Computed values

[rev-vdW-DF2] ordered W0.5Mo0.5STe in P-6m2: unit-cell volume (6 atoms) = 128.2 Å³
[PET-OMat-S (machine-learned potential)] Ni5FeMn4 in P4/mmm: volume of the unit cell = 120.9 Å³, number of atoms in the cell = 10
[DFT-r2SCAN] Rh2CaGe2 in I4/mmm: unit cell volume (Z = 2) = 178.8 Å³, volume per atom = 17.88 Å³
[DFT-PBEsol] ordered Ta2Ga0.5Al0.5C in P-6m2: conventional cell volume = 112.3 Å³, number of atoms in the cell = 8, volume per atom = 14.04 Å³
[DFT-r2SCAN] Mn2AlSi in I4/mmm: unit cell volume = 103.0 Å³, number of atoms in the cell = 8
[r²SCAN+rVV10] Zr4Mg3 in P63/m: cell volume V = 315.2 Å³, number of formula units Z = 2
[RPBE] ordered Ge0.25Si0.75O2 in P3: unit-cell volume (12 atoms) = 198.3 Å³
[DFT-PBEsol] CuPdTi2 in Pm: volume of the conventional unit cell = 57.77 Å³, number of atoms in the cell = 4
[DFT-r2SCAN] Pt3Ta2 in Fmmm: cell volume (Z = 4) = 320.0 Å³
[rVV10] C3H6NSb in C2/c: unit cell volume (88 atoms) = 1036 Å³
[rev-vdW-DF2] Bi2TeS2 in Pnma: cell volume = 591.8 Å³, number of atoms in the cell = 20, volume per atom = 29.59 Å³
[SevenNet-l3i5 (machine-learned potential)] YTaN2O in Pmc21: unit cell volume = 134.4 Å³, number of formula units Z = 2
[EAM (force field)] B2 CoFe in Pm-3m: cell volume V (2 atoms) = 22.75 Å³, volume per atom = 11.37 Å³
[SCAN] Be2MgP2 in P-3m1: unit-cell volume (Z = 1) = 70.78 Å³, volume per atom = 14.16 Å³
[DFT-r2SCAN] ordered Ba0.75Sr0.25CaSn in Pm: unit cell volume (12 atoms) = 449.0 Å³
[PET-OMat-S (machine-learned potential)] MoZr in Pm-3m: volume of the unit cell (2 atoms) = 37.23 Å³
[DFT-HSE06] Bi2FeNb6 in P-62m: cell volume V (Z = 1) = 167.3 Å³, volume per atom = 18.59 Å³
[DFT-PBE] willemite-II Si3N4: cell volume = 276.0 Å³, number of atoms in the cell = 28
[DFT (LDA)] ordered In0.2Ga0.8P in Imm2: conventional cell volume (20 atoms) = 413.3 Å³
[DFT-r2SCAN] HfPdSb in P-62m: cell volume = 175.0 Å³, number of atoms in the cell = 9
[r²SCAN+rVV10] Ta2SrCl12 in P4/nbm: unit cell volume (Z = 2) = 838.8 Å³, volume per atom = 27.96 Å³
[DFT-PBEsol] Zn2CdO3 in C2: unit cell volume (24 atoms) = 315.7 Å³, volume per atom = 13.15 Å³
[DFT-r2SCAN] CaCoGa2 in Cmcm: conventional cell volume (16 atoms) = 289.8 Å³
[DFT-r2SCAN] Nb3PtN in Cmcm: unit cell volume = 298.2 Å³, number of formula units Z = 4, volume per atom = 14.91 Å³
[HSE06+D3(BJ)] C6H10N2O4 in Ibam: unit cell volume = 700.9 Å³, number of atoms in the cell = 88
[DFT-r2SCAN] NaH2N in Cm: conventional cell volume = 75.77 Å³, number of formula units Z = 2
[DFT-r2SCAN] Ho4K2O7 in R32: cell volume (hexagonal axes, 39 atoms) = 918.8 Å³
[r²SCAN+rVV10] Zn4HfN4 in C2/c: cell volume V (Z = 8) = 927.4 Å³
[r²SCAN+U] scheelite-type SrMoO4 in I41/a: unit cell volume = 350.9 Å³, number of formula units Z = 4, volume per atom = 14.62 Å³
[DFT-HSE06] AgHg2BS4 in Pmn21: unit-cell volume = 333.6 Å³, number of atoms in the cell = 16
[DFT-r2SCAN] In3PtRh2 in Immm: unit-cell volume (Z = 4) = 404.2 Å³
[r²SCAN+rVV10] Ga2Er7Si6 in Immm: volume of the unit cell (30 atoms) = 617.7 Å³